Q: What does r²SCAN give for Ca3Si4 (P6_3/m)?
A: The net magnetic moment per formula unit is 0.00 μB.

Task: estimate the HSEsol result for KCuWS4 (I-4).
Answer: net magnetic moment 0.00 μB/formula unit